cubic Ni2ZnCu (No. 225)
functional: PET-OMat-S (machine-learned potential)
volume of the conventional unit cell (Z = 4): 185.5 Å³

monoclinic WMo3O8 (No. 12)
functional: r²SCAN+U
volume of the conventional unit cell: 283.4 Å³
number of atoms in the cell: 24

LaPdP (P63/mmc)
functional: DFT (PBEsol)
volume of the conventional unit cell: 122.4 Å³
number of atoms in the cell: 6

monoclinic La2Ni4Sb2CN (No. 12)
functional: DFT (PBEsol)
volume of the conventional unit cell: 322.4 Å³
number of formula units Z: 2

Ca3GeS (Imma)
functional: PET-OMat-S+D3(BJ) (machine-learned potential)
volume of the conventional unit cell: 551.7 Å³
number of formula units Z: 4
volume per atom: 27.59 Å³

CsCl-type NaF
functional: r²SCAN+rVV10
volume of the conventional unit cell: 21.44 Å³
number of atoms in the cell: 2

orthorhombic Hf2RhIr (No. 63)
functional: r2SCAN meta-GGA
volume of the conventional unit cell: 284.5 Å³
number of atoms in the cell: 16
volume per atom: 17.78 Å³

orthorhombic YCoAl2 (No. 63)
functional: DFT (PBE)
volume of the conventional unit cell: 284.6 Å³
number of formula units Z: 4
volume per atom: 17.79 Å³

Y2PdPt4Ga3 (P-4m2)
functional: r2SCAN meta-GGA
volume of the conventional unit cell (Z = 1): 183.1 Å³
volume per atom: 18.31 Å³

trigonal Ga2AlP3 (No. 156)
functional: DFT (PBE)
volume of the conventional unit cell: 125.1 Å³
number of atoms in the cell: 6
volume per atom: 20.85 Å³

monoclinic Ca2Ru3B5 (No. 5)
functional: r2SCAN meta-GGA
volume of the conventional unit cell (20 atoms): 275.6 Å³
volume per atom: 13.78 Å³

orthorhombic BaNiO2 (No. 63)
functional: r²SCAN+U
volume of the conventional unit cell (Z = 4): 251.2 Å³

trigonal Mn2P2As3Br3 (No. 157)
functional: rev-vdW-DF2
volume of the conventional unit cell: 225.2 Å³
number of formula units Z: 1

monoclinic Si3B10C (No. 8)
functional: r2SCAN meta-GGA
volume of the conventional unit cell (Z = 2): 270.2 Å³

tetragonal MgZnSe2 (No. 115)
functional: r2SCAN meta-GGA
volume of the conventional unit cell (4 atoms): 97.73 Å³

monoclinic Ca3N2 (No. 12)
functional: r2SCAN meta-GGA
volume of the conventional unit cell (Z = 6): 513.6 Å³